At the r2SCAN meta-GGA level, InGaS3 (R3c) shows a volume of the conventional unit cell (hexagonal axes) of 606.1 Å³, a number of atoms in the cell of 30 and a volume per atom of 20.20 Å³.
According to r2SCAN meta-GGA, PrFe2Si2 (I4/mmm, No. 139) (remark: doubtful: it relaxed to a cell whose proportions differ from the given one's by over 8%) has a unit cell volume of 164.4 Å³, a number of formula units Z of 2 and a volume per atom of 16.44 Å³.
According to DFT (PBE), GdInN2 (R-3m, No. 166) has a cell volume V (hexagonal axes, Z = 3) of 170.8 Å³.
According to DFT (PBEsol), MgCd5S6 (P3m1, No. 156) has a conventional cell volume of 293.4 Å³ and a number of formula units Z of 1.
At the r²SCAN+U level, Na2W4O13 (I4/mmm) shows a unit cell volume of 474.2 Å³ and a number of atoms in the cell of 38.
At the r2SCAN meta-GGA level, NpNCl (P4/nmm, No. 129) shows a unit cell volume (6 atoms) of 105.5 Å³ and a volume per atom of 17.58 Å³.
At the PET-MAD-S 1.6+D3(BJ) (machine-learned potential) level, C46H54Si2 (P-1) shows a conventional cell volume (102 atoms) of 949.6 Å³.
At the HSE06 hybrid DFT level, BaMg3La2 (P4/mmm, No. 123) shows a unit-cell volume (6 atoms) of 208.0 Å³.
According to DFT (PBEsol), LaNbO4 (Cmmm, No. 65) has a unit cell volume (Z = 2) of 174.2 Å³ and a volume per atom of 14.52 Å³.
According to DFT (PBEsol), ZrMnPt2 (P4/mmm, No. 123) has a conventional cell volume (4 atoms) of 61.89 Å³.
At the r2SCAN meta-GGA level, Nb2Ag (Fmmm, No. 69) shows a unit cell volume of 211.6 Å³ and a number of atoms in the cell of 12.
According to PBEsol+D4, KRb3Li4Te4 (P-1, No. 2) has a volume of the unit cell of 721.7 Å³, a number of formula units Z of 2 and a volume per atom of 30.07 Å³.
According to DFT-LDA, B2 CoFe (Pm-3m, No. 221) has a unit cell volume (2 atoms) of 21.25 Å³ and a volume per atom of 10.63 Å³.
According to HSE12, trirutile-type NiTa2O6 has a cell volume V (Z = 2) of 202.6 Å³ and a volume per atom of 11.26 Å³.
At the rVV10 level, Sc4SeTe5 (Cm) shows a volume of the conventional unit cell of 587.7 Å³, a number of formula units Z of 2 and a volume per atom of 29.38 Å³.
At the HSE06 hybrid DFT level, Lu4Sn3PbO14 (R-3m) shows a cell volume V (hexagonal axes, 66 atoms) of 838.5 Å³ and a volume per atom of 12.70 Å³.
At the r2SCAN meta-GGA level, Rb2Li2SeTe (P4mm, No. 99) shows a unit cell volume of 177.2 Å³ and a number of formula units Z of 1.
According to r²SCAN+U, K2FeF5 (Pnma, No. 62) has a unit cell volume (Z = 4) of 477.8 Å³.
According to LDA+SOC, W2TaAl (P42/mmc, No. 131) has a cell volume V (Z = 2) of 123.6 Å³.
At the r²SCAN+U level, Sr2Co(CO3)F5 (P21/c, No. 14) shows a cell volume V of 616.3 Å³ and a number of atoms in the cell of 48.
At the MACE-MPA-0 (machine-learned potential) level, DyNiSi2 (Cmcm, No. 63) (remark: not the ground state) shows a unit cell volume (16 atoms) of 261.5 Å³.
According to r²SCAN+U, PtVO4 (P-421m, No. 113) has a cell volume of 124.2 Å³ and a number of atoms in the cell of 12.
According to SevenNet-0 (machine-learned potential), Hf4TiVN4 (Cm) has a volume of the unit cell (20 atoms) of 260.0 Å³.
According to r²SCAN+rVV10, C13H12N2O5 (P-1, No. 2) has a cell volume (Z = 2) of 579.2 Å³.
According to r2SCAN meta-GGA, Y2Ir4AlSi3 (P-4m2, No. 115) has a unit cell volume (10 atoms) of 167.9 Å³.
According to TM, Ta4Ti2C3 (P31m, No. 157) has a unit cell volume (9 atoms) of 120.8 Å³.
At the r2SCAN meta-GGA level, Rh2NiZn4 (I4/mmm) shows a unit-cell volume of 197.9 Å³ and a number of atoms in the cell of 14.
At the DFT (PBE) level, SiGe (P3m1) shows a unit-cell volume of 176.7 Å³ and a number of formula units Z of 4.
According to HSE06 hybrid DFT, PrOF (P4/nmm, No. 129) has a volume of the conventional unit cell (6 atoms) of 79.97 Å³.
At the r2SCAN meta-GGA level, MgZnSi2O6 (R3, No. 146) shows a volume of the conventional unit cell (hexagonal axes) of 251.4 Å³, a number of atoms in the cell of 30 and a volume per atom of 8.380 Å³.
At the r2SCAN meta-GGA level, Ba2P7Br (P21/m, No. 11) shows a cell volume (20 atoms) of 525.6 Å³ and a volume per atom of 26.28 Å³.
At the PET-OMat-S (machine-learned potential) level, Cd4Te3Se (R3m, No. 160) shows a volume of the unit cell (hexagonal axes) of 669.9 Å³ and a number of atoms in the cell of 24.